crystal & symmetry & method & result \\
\hline
Ga3NPAs & P3m1 & DFT (LDA) & volume of the unit cell 106.4 Å³; number of formula units Z 1; volume per atom 17.73 Å³ \\
InAl$_{2}$C & P6$_{3}$/mmc & PET-MAD-S 1.6 (machine-learned potential) & volume of the unit cell (8 atoms) 116.7 Å³ \\
RbAlGeO$_{4}$ & P6$_{3}$ & DFT-PBE & volume of the unit cell 233.0 Å³; number of formula units Z 2 \\
LuNiGe2 & Cmcm & DFT-r2SCAN & volume of the unit cell 270.6 Å³; number of formula units Z 4; volume per atom 16.91 Å³ \\